First-principles data

CuCaSr2Ba (space group P4/mmm, #123) by r2SCAN -> interband ε2 (0.5 eV) 52, interband ε2 (0.75 eV) 44, interband ε2 (1 eV) 24, interband ε2 (1.25 eV) 15, interband ε2 (1.5 eV) 13, interband ε2 (2 eV) 9.3